Simulation summary

| Formula | Space group | Case | Theory | Result |
|---|---|---|---|---|
| zinc-blende BP | F-43m | Os on B's site | r2SCAN, against HSE06's band edges | donor energy level below the bottom of the conduction band 0.75 eV; defect acceptor level above the valence band edge 1.72 eV; min(ET − EV, EC − ET) for the deepest defect level 0.75 eV |
| UTl₄O₅ | I4/m, tetragonal | nitrogen incorporated on the oxygen sublattice | r2SCAN, against HSE06's band edges | donor energy level below the bottom of the conduction band 1.91 eV; dopant acceptor level above the VBM 0.57 eV; min(ET − EV, EC − ET) for the deepest defect level 0.57 eV |